First-principles data

Task: estimate the HSE06 hybrid DFT result for monoclinic Ba2BrN2 in C2/c (-2.4% [100] uniaxial strain).
Answer: V/N 24.9 A^3/atom

Q: What does r2SCAN+rVV10 give for the cubic InAs (110)/monoclinic PbTi3O7 (100) interface?
A: The work of separation (WoS) is 0.36 J/m2, the shortest interfacial contact distance is 1.81 Å and the interface dipole Δ is 0.95 eV.

Task: estimate the r2SCAN+rVV10 result for the cubic MgSe2 (100)/TiO2 (100) [P42/mnm] interface.
Answer: work of separation (WoS) 0.834 J/m2, shortest interfacial contact distance 2.06 Å and interface dipole Δ -0.0457 eV

Task: estimate the r2SCAN, without spin-orbit coupling, over all directions result for tetragonal Ac3H4N3Sr2 in I4/mmm.
Answer: effective mass of electrons 0.39 m0